Computed values

ordered SrRhGe₀.₅Si₀.₅ in P4mm, tetragonal | PET-OMat-S (machine-learned potential) | lowest zone-center optical phonon frequency (negative if imaginary): 94.74 cm⁻¹
ordered MoS₀.₅SeTe₀.₅ in R3m, rhombohedral, +1.2% (0001) biaxial strain | r2SCAN+D3(BJ) | lowest zone-center optical phonon frequency (negative if imaginary): 27.73 cm⁻¹
calcium diiodide (CaI₂) in R-3m, rhombohedral | rev-vdW-DF2 | lowest zone-center optical phonon frequency (negative if imaginary): 69.81 cm⁻¹
tetragonal potassium azide in I4/mcm, tetragonal, under uniaxial strain of -3% in the [100] direction | PBEsol | lowest zone-center optical phonon frequency (negative if imaginary): 95.25 cm⁻¹ | average high-frequency dielectric constant: 2.621 | long-wavelength index of refraction (isotropic average): 1.619 [experiment: unstrained KN3 (I4/mcm): electronic permittivity = 2.3]
Cr₃FeW₂ in Amm2, orthorhombic | r2SCAN | lowest zone-center optical phonon frequency (negative if imaginary): 135.1 cm⁻¹
AlCdLaY in F-43m, cubic | HISS | lowest zone-center optical phonon frequency (negative if imaginary): 106.9 cm⁻¹
ordered In₀.₆Ga₀.₄Sb in I-4m2, tetragonal | PBEsol | lowest zone-center optical phonon frequency (negative if imaginary): 33.56 cm⁻¹ | isotropic average of the lattice thermal conductivity tensor at 300 K: 8.938 W m⁻¹ K⁻¹ | lattice contribution to the thermal conductivity normal to the c axis at 300 K: 9.955 W m⁻¹ K⁻¹ | lattice thermal conductivity (κ_xx + κ_yy + κ_zz)/3 at 300 K with one isotope per element: 9.001 W m⁻¹ K⁻¹
FeNaS₃ in R-3, rhombohedral, -1% (0001) biaxial strain | r2SCAN | lowest zone-center optical phonon frequency (negative if imaginary): 68.24 cm⁻¹
AlGaPdRu in F-43m, cubic | HSE06 | lowest zone-center optical phonon frequency (negative if imaginary): 180.5 cm⁻¹
AgHg2AlTe4 in I-42m, at 3 GPa | PET-OMat-S (machine-learned potential) | lowest zone-center optical phonon frequency (negative if imaginary): 17.21 cm⁻¹
CuAu-ordered CuAlSe2 in P-4m2, -0.8% uniaxial strain along [110] | LDA | lowest zone-center optical phonon frequency (negative if imaginary): 54.88 cm⁻¹
tin(II) oxide (SnO) in Pmn2₁, orthorhombic, shear strain of +1.5% between the [100] and [010] directions | r2SCAN+rVV10 | lowest zone-center optical phonon frequency (negative if imaginary): 103.1 cm⁻¹
Pb4GeS4Se in R3m, on the lattice of Pb4SnS4Se | r2SCAN | lowest zone-center optical phonon frequency (negative if imaginary): -68.01 cm⁻¹
InNZr₂ in R-3m, rhombohedral | PBEsol | lowest zone-center optical phonon frequency (negative if imaginary): 89.87 cm⁻¹
N₂O₂Pt in R-3m, rhombohedral, +3% (0001) biaxial strain | r2SCAN+D3(BJ) | lowest zone-center optical phonon frequency (negative if imaginary): 64.17 cm⁻¹
MgSb₂ in Immm, orthorhombic | PBEsol | lowest zone-center optical phonon frequency (negative if imaginary): 18.31 cm⁻¹